DFT results

Crystal, Symmetry, Theory, avg. Bader charge (Cs) [e], avg. Bader charge (Tb) [e], avg. Bader charge (Pu) [e], avg. Bader charge (S) [e]
Cs₃Tb₃PuS₈, R3̄m, r2SCAN+rVV10, 0.81, 1.96, 1.98, -1.29